Simulation summary

Within r²SCAN+SOC, LiAgAsCl6 in C2 is found to have a unit cell volume (Z = 2) of 468.4 Å³ and a volume per atom of 26.02 Å³.
Pd3Ni3Ge2Si in P-62m was studied in SevenNet-0 (machine-learned potential) (remark: doubtful: it relaxed to a cell whose proportions differ from the given one's by over 8%), where its unit cell volume (Z = 1) equals 120.9 Å³.
LiH2OCl in Cmcm was studied in PET-OMat-S (machine-learned potential), where its unit cell volume equals 451.0 Å³ and its number of formula units Z equals 8.
RbKBrI in P4/mmm was studied in DFT (r2SCAN), where its unit cell volume equals 174.2 Å³ and its number of formula units Z equals 1.
Within DFT (LDA), CoRu in R-3m (remark: not the ground state; doubtful) is found to have a unit cell volume (hexagonal axes) of 69.56 Å³, a number of atoms in the cell of 6 and a volume per atom of 11.59 Å³.
the Mn-Cu-Co-Sn compound MnCuCo4Sn2 in P4/mmm was studied in DFT (r2SCAN) (remark: doubtful: it relaxed to a cell whose proportions differ from the given one's by over 8%), where its unit cell volume equals 212.5 Å³ and its number of atoms in the cell equals 16.
Within CHGNet 0.3.0+D3(BJ) (machine-learned potential), W2S3Se in C2/m is found to have a unit cell volume (24 atoms) of 437.6 Å³ and a volume per atom of 18.24 Å³.
Within DFT (r2SCAN), MgPd5As (magnesium palladium arsenide) in P4/mmm is found to have a unit cell volume (7 atoms) of 110.2 Å³ and a volume per atom of 15.74 Å³.
Pr3Ir4Si4 (praseodymium iridium silicide) in Immm was studied in DFT (r2SCAN), where its unit cell volume equals 422.6 Å³ and its number of atoms in the cell equals 22.
Ca4B6O13 in I-43m was studied in DFT (r2SCAN), where its unit cell volume equals 491.7 Å³ and its number of atoms in the cell equals 46.
MgCd7O8 (magnesium cadmium oxide) in P3m1 was studied in DFT (r2SCAN), where its unit cell volume equals 250.1 Å³ and its number of formula units Z equals 1.
fluorite-type LaH2 in Fm-3m was studied in PET-MAD-S 1.6 (machine-learned potential), where its unit cell volume (12 atoms) equals 182.7 Å³ and its volume per atom equals 15.23 Å³.
Li4GaBr5 (lithium gallium bromide) in I4/m was studied in hybrid DFT (HSE06), where its unit cell volume (20 atoms) equals 463.9 Å³ and its volume per atom equals 23.20 Å³.
the Cu-Be compound CuBe4 in I4/m was studied in DFT (r2SCAN), where its unit cell volume (Z = 2) equals 85.40 Å³.
Ti3Sb (titanium antimonide) in I4/mcm was studied in PET-OMat-S (machine-learned potential), where its unit cell volume equals 591.0 Å³, its number of formula units Z equals 8 and its volume per atom equals 18.47 Å³.
Within r²SCAN+D3(BJ)-ATM, Cd4STe3 in Pmm2 is found to have a unit cell volume of 256.5 Å³, a number of atoms in the cell of 8 and a volume per atom of 32.06 Å³.
RbRuF6 in R-3m was studied in PBEsol0, where its unit cell volume (hexagonal axes) equals 388.2 Å³, its number of formula units Z equals 3 and its volume per atom equals 16.18 Å³.
brannerite-type ThTi2O6 was studied in DFT-PBEsol, where its unit cell volume equals 228.5 Å³, its number of formula units Z equals 2 and its volume per atom equals 12.70 Å³.
Within MACE-MPA-0 (machine-learned potential), cubic VC is found to have a unit cell volume of 71.87 Å³ and a number of atoms in the cell of 8.
CsVBr3 (cesium vanadium bromide) in P63/mmc was studied in DFT-PBE, where its unit cell volume equals 332.3 Å³, its number of formula units Z equals 2 and its volume per atom equals 33.23 Å³.
InTe (indium telluride) in Immm was studied in DFT (r2SCAN), where its unit cell volume (Z = 4) equals 240.7 Å³.
Within PET-MAD-S 1.6+D3(BJ) (machine-learned potential), BeHgS2 in P-4m2 is found to have a unit cell volume of 76.76 Å³, a number of atoms in the cell of 4 and a volume per atom of 19.19 Å³.
the Ti-Ni-Al compound TiNiAl2 in P4/mmm was studied in DFT-PBEsol, where its unit cell volume equals 54.96 Å³ and its number of atoms in the cell equals 4.
CrTaO4 (chromium tantalum oxide) in Cmmm was studied in DFT-PBEsol, where its unit cell volume (12 atoms) equals 128.6 Å³ and its volume per atom equals 10.72 Å³.